orthorhombic Ni6TaSb (space group Cmmm), constrained to the Ni6BiSb lattice by DFT (r2SCAN) -> lowest q = 0 optical phonon frequency ν_opt (minus sign if imaginary) 80.26 1/cm
monoclinic titanium diselenide (TiSe2) (space group P2_1/c) by CHGNet 0.3.0 (machine-learned potential) -> lowest q = 0 optical phonon frequency ν_opt (minus sign if imaginary) 53.62 1/cm
rock-salt SrO (space group Fm-3m), +2.4% biaxial strain in the (110) plane by DFT (r2SCAN) -> lowest q = 0 optical phonon frequency ν_opt (minus sign if imaginary) 165.5 1/cm
trigonal GaB2P3 (space group P3m1) by DFT (r2SCAN) -> lowest q = 0 optical phonon frequency ν_opt (minus sign if imaginary) 114.0 1/cm
hexagonal YPd2Al3 (space group P6/mmm) by PET-OMAD-S (machine-learned potential) -> lowest q = 0 optical phonon frequency ν_opt (minus sign if imaginary) 104.0 1/cm
trigonal Be4Zn2S3Se3 (space group P3m1) by DFT (r2SCAN) -> lowest q = 0 optical phonon frequency ν_opt (minus sign if imaginary) 48.08 1/cm
rhombohedral La2Rh (space group R-3m) by DFT-PBEsol (remark: doubtful: it relaxed to a cell whose proportions differ from the given one's by over 8%) -> lowest q = 0 optical phonon frequency ν_opt (minus sign if imaginary) 73.99 1/cm
Ni3In (space group P63/mmc), +4.5% biaxial strain in the (11-20) plane, other dimensions held by DFT (r2SCAN) -> lowest q = 0 optical phonon frequency ν_opt (minus sign if imaginary) 73.25 1/cm
tetragonal Y3Co2Ga (space group P4/mmm), -2.25% (001) biaxial strain by SevenNet-l3i5 (machine-learned potential) -> lowest q = 0 optical phonon frequency ν_opt (minus sign if imaginary) 25.82 1/cm
tetragonal In4SbPBi2 (space group I-4), biaxially strained by +3% in the (001) plane, cell otherwise fixed by DFT-PBEsol -> lowest q = 0 optical phonon frequency ν_opt (minus sign if imaginary) 34.00 1/cm
CdI2-type silicon disulfide (space group P-3m1), biaxially strained by +3% in the (0001) plane, cell otherwise fixed by HSE06+D3 -> lowest q = 0 optical phonon frequency ν_opt (minus sign if imaginary) 237.2 1/cm
tetragonal CdHg2ZnTe4 (space group P-4m2), -2% (110) biaxial strain by DFT-PBEsol -> lowest q = 0 optical phonon frequency ν_opt (minus sign if imaginary) 22.22 1/cm
TiPtS4 (space group P-3m1) by HSE06+D3(BJ) -> lowest q = 0 optical phonon frequency ν_opt (minus sign if imaginary) 46.68 1/cm
tetragonal ordered PbS0.5Se0.5 (space group I-42d) by DFT (LDA) -> lowest q = 0 optical phonon frequency ν_opt (minus sign if imaginary) -42.06 1/cm
Ag2GaBSSe3 (space group P1), +1% biaxial strain in the (001) plane by DFT (r2SCAN) -> lowest q = 0 optical phonon frequency ν_opt (minus sign if imaginary) 31.74 1/cm, ε_∞ (isotropic average) 7.615, static refractive index n(0) averaged over directions 2.760
Y2B (space group R-3m) by DFT (r2SCAN) -> lowest q = 0 optical phonon frequency ν_opt (minus sign if imaginary) 117.2 1/cm
monoclinic NaICl2 (space group C2/c), +2% (001) biaxial strain by DFT-PBEsol -> lowest q = 0 optical phonon frequency ν_opt (minus sign if imaginary) 27.83 1/cm
Al3P2As (space group Imm2) by DFT (LDA) -> lowest q = 0 optical phonon frequency ν_opt (minus sign if imaginary) 106.9 1/cm, ε_∞ (isotropic average) 8.710, static refractive index n(0) averaged over directions 2.951
cubic La3CoSn (space group Pm-3m), +1.6% (111) biaxial strain by DFT-PBEsol -> lowest q = 0 optical phonon frequency ν_opt (minus sign if imaginary) 58.23 1/cm
Na3AuI2 (space group I4/mmm) by hybrid DFT (HSE06) -> lowest q = 0 optical phonon frequency ν_opt (minus sign if imaginary) 23.90 1/cm
trigonal Ru2NiAl3 (space group P-3m1), +1.5% (0001) biaxial strain by hybrid DFT (HSE06) -> lowest q = 0 optical phonon frequency ν_opt (minus sign if imaginary) 193.1 1/cm
B7N2P4As (space group R3m) by DFT (r2SCAN) -> lowest q = 0 optical phonon frequency ν_opt (minus sign if imaginary) 102.5 1/cm
InS (space group Pnnm), +0.5% biaxial strain in the (001) plane by DFT (r2SCAN) -> lowest q = 0 optical phonon frequency ν_opt (minus sign if imaginary) 41.97 1/cm, ε_∞ (isotropic average) 7.796, static refractive index n(0) averaged over directions 2.792
rhombohedral Al4PAs2Sb (space group R3m) by DFT-PBEsol -> lowest q = 0 optical phonon frequency ν_opt (minus sign if imaginary) 46.80 1/cm
HgSbAs (space group P3m1) by hybrid DFT (HSE06) -> lowest q = 0 optical phonon frequency ν_opt (minus sign if imaginary) 41.54 1/cm
orthorhombic CaLaRuNi (space group Amm2) by PET-OMat-S (machine-learned potential) -> lowest q = 0 optical phonon frequency ν_opt (minus sign if imaginary) 60.67 1/cm
TiAl7 (space group P2/m) by EAM (force field) -> lowest q = 0 optical phonon frequency ν_opt (minus sign if imaginary) 73.34 1/cm
orthorhombic NbAsS (space group Immm), constrained to the NbPS lattice by DFT-PBEsol -> lowest q = 0 optical phonon frequency ν_opt (minus sign if imaginary) 74.56 1/cm
rhombohedral LuCaPO (space group R-3m) by DFT-PBEsol -> lowest q = 0 optical phonon frequency ν_opt (minus sign if imaginary) 69.44 1/cm, ε_∞ (isotropic average) 7.217, static refractive index n(0) averaged over directions 2.686, birefringence (n_e − n_o) 0.022
rhombohedral Y2ZnGeO6 (space group R3) by DFT (r2SCAN) -> lowest q = 0 optical phonon frequency ν_opt (minus sign if imaginary) 147.2 1/cm
rhombohedral Ga5N2P2As (space group R3m), constrained to the Al5N2P2As lattice by DFT-PBEsol -> lowest q = 0 optical phonon frequency ν_opt (minus sign if imaginary) 47.92 1/cm
rhombohedral TiVMo2O6 (space group R3), +3.6% (0001) biaxial strain by DFT-PBEsol (remark: doubtful: it relaxed to a cell whose proportions differ from the given one's by over 8%) -> lowest q = 0 optical phonon frequency ν_opt (minus sign if imaginary) -80.08 1/cm